DFT results

DFT-r2SCAN predicts that Mn4BiSb3 (Pmm2) has a total magnetic moment of 15.13 μB/formula unit. PBEsol+SOC gives KLa2RuO6 (C2/m, #12) (remark: not the ground state) a total magnetic moment of 2.98 μB/formula unit. r2SCAN+rVV10 gives Ba4Bi3HgO12 (R-3) a total magnetic moment of 0.00 μB/formula unit. DFT-r2SCAN predicts that TaNb3In2C2 (P3m1, #156) has a total magnetic moment of 0.00 μB/formula unit. PBEsol+SOC gives Cr4N3 (I4/mmm, #139) (remark: doubtful; another spin order may be lower) a total magnetic moment of 1.18 μB/formula unit. DFT-r2SCAN predicts that CsMgBi (P4/nmm, #129) has a total magnetic moment of 0.00 μB/formula unit. DFT-r2SCAN predicts that TiPd5Si (P4/mmm, #123) (remark: the magnetic order is undecided) has a total magnetic moment of 0.00 μB/formula unit. r2SCAN+rVV10 predicts that Sc15Os5C19 (Cm) has a total magnetic moment of 0.00 μB/formula unit. r2SCAN+rVV10 gives Ba3YN3 (Cmc21) a total magnetic moment of 0.00 μB/formula unit. DFT (LDA) predicts that LuVCo2Sb2 (R3m, #160) has a total magnetic moment of 0.00 μB/formula unit. DFT-r2SCAN gives RbAc2CuSeS3 (Cmcm) a total magnetic moment of 0.00 μB/formula unit. DFT-r2SCAN predicts that Ca2V3O5 (P4_2/m, #84) has a total magnetic moment of 0.00 μB/formula unit.